Simulation summary

formula & space group & method & result \\
\hline
Ti$_4$Nb$_4$Al & #69 & r²SCAN & elastic stiffness constant C$_{44}$ 45.3 GPa; elastic stiffness constant C$_{55}$ 13.9 GPa; elastic stiffness constant C$_{66}$ 26.6 GPa \\
C5H6Br2S5 & P-1 & r²SCAN+rVV10 & elastic stiffness constant C$_{45}$ -1.0 GPa; elastic stiffness constant C$_{46}$ -0.4 GPa; elastic stiffness constant C$_{56}$ 1.8 GPa \\
Ba$_3$InSi & #12 & r²SCAN & elastic stiffness constant C$_{44}$ 10.2 GPa; elastic stiffness constant C$_{55}$ 8.2 GPa; elastic stiffness constant C$_{66}$ 8.1 GPa; elastic stiffness constant C$_{15}$ -6.1 GPa; elastic stiffness constant C$_{25}$ -2.3 GPa; elastic stiffness constant C$_{35}$ -4.8 GPa \\
FeTaTe$_2$ & #14 & r²SCAN+rVV10 & elastic stiffness constant C$_{11}$ 50.1 GPa; elastic stiffness constant C$_{12}$ 14.0 GPa; elastic stiffness constant C$_{13}$ 31.3 GPa; elastic stiffness constant C$_{22}$ 116 GPa; elastic stiffness constant C$_{23}$ 17.8 GPa; elastic stiffness constant C$_{33}$ 109 GPa \\
Ca$_2$AuGa$_3$ & #8 & r²SCAN & elastic stiffness constant C$_{46}$ 11.2 GPa \\
BaGd$_2$Te$_4$ & #62 & r²SCAN+rVV10 & elastic stiffness constant C$_{11}$ 64.8 GPa; elastic stiffness constant C$_{12}$ 26.0 GPa; elastic stiffness constant C$_{13}$ 27.6 GPa; elastic stiffness constant C$_{22}$ 73.5 GPa; elastic stiffness constant C$_{23}$ 32.7 GPa; elastic stiffness constant C$_{33}$ 74.2 GPa \\
Fe5O2F8 & P21 & r²SCAN+U & elastic stiffness constant C$_{44}$ 73.5 GPa; elastic stiffness constant C$_{55}$ 38.4 GPa; elastic stiffness constant C$_{66}$ 57.6 GPa; elastic stiffness constant C$_{15}$ 10.0 GPa; elastic stiffness constant C$_{25}$ -4.7 GPa; elastic stiffness constant C$_{35}$ 14.3 GPa \\
Ba$_7$AgGa$_5$Se$_{15}$ & #159 & r²SCAN+rVV10 & elastic stiffness constant C$_{11}$ 53.0 GPa; elastic stiffness constant C$_{12}$ 27.5 GPa; elastic stiffness constant C$_{13}$ 18.1 GPa; elastic stiffness constant C$_{33}$ 77.3 GPa; elastic stiffness constant C$_{44}$ 13.1 GPa; elastic stiffness constant C$_{15}$ -0.2 GPa \\
cotunnite-type PbBr$_2$ & - & r²SCAN+rVV10 & elastic stiffness constant C$_{44}$ 13.2 GPa; elastic stiffness constant C$_{55}$ 3.3 GPa; elastic stiffness constant C$_{66}$ 23.6 GPa \\
BaIr$_4$S$_8$ & #12 & r²SCAN & elastic stiffness constant C$_{46}$ 12.7 GPa \\
Be$_2$Sn$_2$As$_3$P & #5 & r²SCAN & elastic stiffness constant C$_{11}$ 133 GPa; elastic stiffness constant C$_{12}$ 46.7 GPa; elastic stiffness constant C$_{13}$ 31.2 GPa; elastic stiffness constant C$_{22}$ 118 GPa; elastic stiffness constant C$_{23}$ 48.4 GPa; elastic stiffness constant C$_{33}$ 133 GPa \\
BaMnP$_2$O$_7$ & #14 & r²SCAN+U & elastic stiffness constant C$_{11}$ 103 GPa; elastic stiffness constant C$_{12}$ 48.4 GPa; elastic stiffness constant C$_{13}$ 40.9 GPa; elastic stiffness constant C$_{22}$ 123 GPa; elastic stiffness constant C$_{23}$ 38.3 GPa; elastic stiffness constant C$_{33}$ 80.8 GPa \\
ZrV(PO4)2 & C2/m & r²SCAN+U & elastic stiffness constant C$_{11}$ 139 GPa; elastic stiffness constant C$_{12}$ 76.7 GPa; elastic stiffness constant C$_{13}$ 42.9 GPa; elastic stiffness constant C$_{22}$ 270 GPa; elastic stiffness constant C$_{23}$ 87.3 GPa; elastic stiffness constant C$_{33}$ 115 GPa \\
Cu$_3$ScO$_6$ & #65 & r²SCAN & elastic stiffness constant C$_{11}$ 351 GPa; elastic stiffness constant C$_{12}$ 139 GPa; elastic stiffness constant C$_{13}$ 120 GPa; elastic stiffness constant C$_{22}$ 375 GPa; elastic stiffness constant C$_{23}$ 123 GPa; elastic stiffness constant C$_{33}$ 278 GPa \\
La3Ni4Ga4 & I-43m & r²SCAN & elastic stiffness constant C$_{11}$ 150 GPa; elastic stiffness constant C$_{12}$ 69.3 GPa; elastic stiffness constant C$_{44}$ 38.8 GPa \\
Ba$_2$Ag$_2$Zn$_3$ & #12 & r²SCAN & elastic stiffness constant C$_{44}$ 18.0 GPa; elastic stiffness constant C$_{55}$ 8.0 GPa; elastic stiffness constant C$_{66}$ 11.6 GPa; elastic stiffness constant C$_{15}$ -1.6 GPa; elastic stiffness constant C$_{25}$ 1.2 GPa; elastic stiffness constant C$_{35}$ -0.8 GPa \\